compound & symmetry & theory & remark & lattice thermal conductivity κ$_{L}$ along c at room temperature [W/m·K] \\
\hline
ScZn$_{3}$AlO$_{6}$ & No. 160 & r2SCAN & doubtful & 9.431 \\